compound & symmetry & method & remark & relative energy vs. I41md ordering [meV/atom] \\
\hline
SnZrO4 & #47 & LAK & doubtful: it includes the strain energy of another functional's geometry & -24.44 \\